Q: What does r2SCAN+D4 give for the (010) surface of Hg2Zn3S4Se [Cm] (5.9 Å film) (remark: doubtful: it includes the strain energy of another functional's geometry)?
A: The surface energy per unit area is 0.50 J m-2.

Task: estimate the DFT (r2SCAN) result for orthorhombic Sc₆Zn₂In [#71].
Answer: real part of the dielectric function at 633 nm -5.0 and ε″(633 nm) 13

Q: What does r2SCAN shifted to the HSE06 gap + spin-orbit coupling give for orthorhombic Sr₂HgSbP [#36]?
A: The computed absorption onset energy minus bandgap is 0.14 eV, the direct absorption onset at α = 10 μm⁻¹ is 1.85 eV, the direct absorption coefficient at 589 nm is 13 per μm and the photovoltaic efficiency limit of a 0.5 μm film from direct optical transitions is 13.3 %.

Q: What does HISS give for rhombohedral MgPb₂Sn₂Se₅ [#160]?
A: The computed bandgap is 0.38 eV.

Q: What does hybrid DFT (HSE06) give for the (101) surface of IrIn2 [I4/mcm] (12.8 Å film)?
A: The N(E) within ~0.2 eV of EF is 0.378 states/eV per atom.

Task: estimate the a dielectric-dependent hybrid + spin-orbit coupling result for the SrₓCa₁₋ₓZrO₃ (x = 0.5)/LaₓY₁₋ₓScO₃ (x = 0.5) heterojunction (substrate: La₀.₅Y₀.₅ScO₃(001)).
Answer: valence band offset (Sr₀.₅Ca₀.₅ZrO₃ relative to La₀.₅Y₀.₅ScO₃) -0.575 eV, computed band gap of Sr₀.₅Ca₀.₅ZrO₃ 5.984 eV and computed band gap of La₀.₅Y₀.₅ScO₃ 6.313 eV

Q: What does DFT (r2SCAN) give for Pd2AuF8 [C2/m]?
A: The energy offset ΔE to the next same-spin valence band is 0.19 eV.

Q: What does r2SCAN+rVV10 give for monoclinic Sr₂Mg₂Bi₃ [#12]?
A: The C46 is -2.1 GPa.

Task: estimate the AM05 result for neutral Vac_{Co} in hexagonal TiCoSn [#194] (36-atom supercell, elemental reference states) (remark: doubtful: it includes the strain energy of another functional's geometry).
Answer: E_form 0.48 eV

Task: estimate the hybrid DFT (HSE06) result for the Be_{Ga}–Te_{As} complex in CuAu-type InGaAs₂ (ordered alloy).
Answer: pairing energy for Fermi energy at the valence band edge (positive means attraction) 0.44 eV, pairing energy for Fermi energy at mid-gap (positive means attraction) 0.44 eV, pairing energy for Fermi energy at the conduction band edge (positive means attraction) 0.44 eV and pairing energy for neutral pair from neutral constituents (positive means attraction) 1.07 eV

Task: estimate the r2SCAN + spin-orbit coupling result for CrCoAl5 [P4/mmm].
Answer: anisotropy constant K -0.099 MJ/m³, magnetocrystalline anisotropy energy -0.064 meV per magnetic atom and spin magnetisation 0.38 T

Q: What does HISS give for tetragonal SrAgO₂ [#123] (under uniaxial strain of -0.8% in the [001] direction) (remark: without LO-TO splitting)?
A: The highest optical phonon frequency at Γ is 574 cm^-1.